Calculated properties

r²SCAN+rVV10 run on RbNp2Cl6 [P-1] finished: unit cell volume = 276.3 Å³, number of atoms in the cell = 9
r²SCAN+D4 run on beta-AgI finished: cell volume V (Z = 2) = 139.8 Å³, volume per atom = 34.96 Å³
r²SCAN+SOC run on Rb₃K₂AgBi₂ [R3̄m, no. 166] finished: volume of the unit cell (hexagonal axes, 24 atoms) = 993.0 Å³
PBE run on CsLaNb₂O₇ [P4/mmm, no. 123] finished: unit cell volume (11 atoms) = 177.4 Å³
r²SCAN run on Ti₂Hf₂CN₃ [Imm2, no. 44] finished: unit-cell volume (16 atoms) = 173.5 Å³
HSE06 run on HfTi3CN2 [P1] finished: cell volume V = 161.5 Å³, number of atoms in the cell = 14, volume per atom = 11.53 Å³
PBEsol run on Ag₃In₂ [Fddd, no. 70] finished: volume of the unit cell (40 atoms) = 777.2 Å³, volume per atom = 19.43 Å³
r²SCAN+U run on Ba2YNiO6 [Fm-3m] finished: volume of the conventional unit cell (Z = 4) = 550.8 Å³, volume per atom = 13.77 Å³
PBEsol run on Ga₃NP₂ [Imm2, no. 44] finished: unit cell volume = 201.4 Å³, number of formula units Z = 2
PBEsol run on MnFe₂Co [Pmm2, no. 25] finished: cell volume (8 atoms) = 86.62 Å³
PBEsol run on Fe₄Ir₂GaSn [P4̄m2, no. 115] finished: cell volume V (8 atoms) = 106.5 Å³
r²SCAN run on Sc₁₁ThN₁₂ [C2/m, no. 12] finished: unit cell volume (48 atoms) = 575.0 Å³, volume per atom = 11.98 Å³